Calculations on amorphous As3Se7 with r²SCAN+rVV10 (remark: a learned potential made the glass) yield a harmonic specific heat at 500 K of 0.315 J g⁻¹ K⁻¹ and a harmonic specific heat at 600 K of 0.317 J g⁻¹ K⁻¹.
With r²SCAN+rVV10, we obtain for amorphous Si68Ca26Mg6 oxide (remark: a learned potential made the glass) a harmonic specific heat at 500 K of 0.939 J g⁻¹ K⁻¹ and a harmonic specific heat at 600 K of 0.992 J g⁻¹ K⁻¹.
With r²SCAN+rVV10, we obtain for amorphous Si–B–O–N (32.1 at.% Si, 7.5 at.% B, 30.2 at.% O and 30.2 at.% N) (remark: a learned potential made the glass; the cells have voids) a harmonic specific heat at 100 K of 0.212 J g⁻¹ K⁻¹, a harmonic specific heat at 150 K of 0.365 J g⁻¹ K⁻¹, a harmonic specific heat at 200 K of 0.504 J g⁻¹ K⁻¹, a harmonic specific heat at 250 K of 0.626 J g⁻¹ K⁻¹, a harmonic specific heat at 300 K of 0.730 J g⁻¹ K⁻¹ and a harmonic specific heat at 400 K of 0.891 J g⁻¹ K⁻¹.
With r²SCAN+rVV10, we obtain for amorphous GeTeSe (atomic ratio Ge:Te:Se = 34:24:42) (remark: a learned potential made the glass) a harmonic specific heat at 100 K of 0.200 J g⁻¹ K⁻¹, a harmonic specific heat at 150 K of 0.236 J g⁻¹ K⁻¹, a harmonic specific heat at 200 K of 0.254 J g⁻¹ K⁻¹, a harmonic specific heat at 250 K of 0.263 J g⁻¹ K⁻¹, a harmonic specific heat at 300 K of 0.268 J g⁻¹ K⁻¹ and a harmonic specific heat at 400 K of 0.274 J g⁻¹ K⁻¹.
With r²SCAN, we obtain for ZrNb glass (atomic ratio Zr:Nb = 79:21) (remark: a learned potential made the glass; some cells are partly ordered) a harmonic specific heat at 100 K of 0.204 J g⁻¹ K⁻¹, a harmonic specific heat at 150 K of 0.238 J g⁻¹ K⁻¹, a harmonic specific heat at 200 K of 0.252 J g⁻¹ K⁻¹, a harmonic specific heat at 250 K of 0.259 J g⁻¹ K⁻¹, a harmonic specific heat at 300 K of 0.263 J g⁻¹ K⁻¹ and a harmonic specific heat at 400 K of 0.267 J g⁻¹ K⁻¹.
With r²SCAN+rVV10, we obtain for amorphous Hf–La–Y–Si–O (18.9 at.% Hf, 6.8 at.% La, 6.8 at.% Y, 3.2 at.% Si and 64.4 at.% O) (remark: a learned potential made the glass) a harmonic specific heat at 100 K of 0.140 J g⁻¹ K⁻¹, a harmonic specific heat at 150 K of 0.205 J g⁻¹ K⁻¹, a harmonic specific heat at 200 K of 0.255 J g⁻¹ K⁻¹, a harmonic specific heat at 250 K of 0.291 J g⁻¹ K⁻¹, a harmonic specific heat at 300 K of 0.317 J g⁻¹ K⁻¹ and a harmonic specific heat at 400 K of 0.351 J g⁻¹ K⁻¹.
With r²SCAN, we obtain for amorphous Fe72Co15B13 (remark: a learned potential made the glass) a harmonic specific heat at 100 K of 0.234 J g⁻¹ K⁻¹, a harmonic specific heat at 150 K of 0.329 J g⁻¹ K⁻¹, a harmonic specific heat at 200 K of 0.382 J g⁻¹ K⁻¹, a harmonic specific heat at 250 K of 0.415 J g⁻¹ K⁻¹, a harmonic specific heat at 300 K of 0.435 J g⁻¹ K⁻¹ and a harmonic specific heat at 400 K of 0.459 J g⁻¹ K⁻¹.
With r²SCAN, we obtain for CoHfZr glass (atomic ratio Co:Hf:Zr = 73:20:7) (remark: a learned potential made the glass) a harmonic specific heat at 100 K of 0.183 J g⁻¹ K⁻¹, a harmonic specific heat at 150 K of 0.232 J g⁻¹ K⁻¹, a harmonic specific heat at 200 K of 0.255 J g⁻¹ K⁻¹, a harmonic specific heat at 250 K of 0.267 J g⁻¹ K⁻¹, a harmonic specific heat at 300 K of 0.275 J g⁻¹ K⁻¹ and a harmonic specific heat at 400 K of 0.282 J g⁻¹ K⁻¹.
With r²SCAN+rVV10, we obtain for amorphous Zr64Y36 oxynitride with 20% N (remark: a learned potential made the glass) a harmonic specific heat at 500 K of 0.515 J g⁻¹ K⁻¹ and a harmonic specific heat at 600 K of 0.530 J g⁻¹ K⁻¹.
Calculations on amorphous Al–Si–O–N (19.2 at.% Al, 19.2 at.% Si, 49.8 at.% O and 11.7 at.% N) with r²SCAN+rVV10 (remark: a learned potential made the glass) yield a harmonic specific heat at 500 K of 0.989 J g⁻¹ K⁻¹ and a harmonic specific heat at 600 K of 1.05 J g⁻¹ K⁻¹.
With r²SCAN+rVV10, we obtain for an amorphous solid of 55.4% SiO2, 44.6% CaO by moles (remark: a learned potential made the glass) a harmonic specific heat at 100 K of 0.294 J g⁻¹ K⁻¹, a harmonic specific heat at 150 K of 0.447 J g⁻¹ K⁻¹, a harmonic specific heat at 200 K of 0.566 J g⁻¹ K⁻¹, a harmonic specific heat at 250 K of 0.659 J g⁻¹ K⁻¹, a harmonic specific heat at 300 K of 0.733 J g⁻¹ K⁻¹ and a harmonic specific heat at 400 K of 0.840 J g⁻¹ K⁻¹.
With r²SCAN+rVV10, we obtain for amorphous B–Si–O–N (18.8 at.% B, 18.8 at.% Si, 56.2 at.% O and 6.2 at.% N) (remark: a learned potential made the glass; the cells have voids) a harmonic specific heat at 100 K of 0.286 J g⁻¹ K⁻¹, a harmonic specific heat at 150 K of 0.438 J g⁻¹ K⁻¹, a harmonic specific heat at 200 K of 0.572 J g⁻¹ K⁻¹, a harmonic specific heat at 250 K of 0.690 J g⁻¹ K⁻¹, a harmonic specific heat at 300 K of 0.792 J g⁻¹ K⁻¹ and a harmonic specific heat at 400 K of 0.956 J g⁻¹ K⁻¹.
Calculations on amorphous La61Si20Hf14Ta5 oxide with r²SCAN+rVV10 (remark: a learned potential made the glass) yield a harmonic specific heat at 500 K of 0.400 J g⁻¹ K⁻¹ and a harmonic specific heat at 600 K of 0.413 J g⁻¹ K⁻¹.
Calculations on amorphous Sn–Ga–O (22.7 at.% Sn, 12.8 at.% Ga and 64.5 at.% O) with r²SCAN+rVV10 (remark: a learned potential made the glass) yield a harmonic specific heat at 100 K of 0.165 J g⁻¹ K⁻¹, a harmonic specific heat at 150 K of 0.249 J g⁻¹ K⁻¹, a harmonic specific heat at 200 K of 0.315 J g⁻¹ K⁻¹, a harmonic specific heat at 250 K of 0.366 J g⁻¹ K⁻¹, a harmonic specific heat at 300 K of 0.403 J g⁻¹ K⁻¹ and a harmonic specific heat at 400 K of 0.451 J g⁻¹ K⁻¹.
Calculations on amorphous Te–O–Li–Zn (23.2 at.% Te, 58.9 at.% O, 10.7 at.% Li and 7.1 at.% Zn) with r²SCAN+rVV10 (remark: a learned potential made the glass) yield a harmonic specific heat at 500 K of 0.506 J g⁻¹ K⁻¹ and a harmonic specific heat at 600 K of 0.521 J g⁻¹ K⁻¹.
With r²SCAN+rVV10, we obtain for amorphous Hf–Si–Sr–Zr–O (18.7 at.% Hf, 8.3 at.% Si, 3.8 at.% Sr, 3.8 at.% Zr and 65.4 at.% O) (remark: a learned potential made the glass) a harmonic specific heat at 100 K of 0.144 J g⁻¹ K⁻¹, a harmonic specific heat at 150 K of 0.213 J g⁻¹ K⁻¹, a harmonic specific heat at 200 K of 0.268 J g⁻¹ K⁻¹, a harmonic specific heat at 250 K of 0.309 J g⁻¹ K⁻¹, a harmonic specific heat at 300 K of 0.341 J g⁻¹ K⁻¹ and a harmonic specific heat at 400 K of 0.384 J g⁻¹ K⁻¹.